Calculated properties

| compound | symmetry | functional | result |
|---|---|---|---|
| Hf3Te2Se | R32 | optPBE-vdW | volume of the conventional unit cell (hexagonal axes, 18 atoms) 406.4 Å³; volume per atom 22.58 Å³ |
| WB4 | P63/mmc | DFT-PBEsol | volume of the conventional unit cell (10 atoms) 81.70 Å³ |
| Li2SrNpF8 | C2 | DFT-r2SCAN | volume of the conventional unit cell 314.6 Å³; number of atoms in the cell 24 |
| ordered In0.5Ga0.5N | P-4m2 | PET-OMAD-S (machine-learned potential) | volume of the conventional unit cell 53.38 Å³; number of atoms in the cell 4 |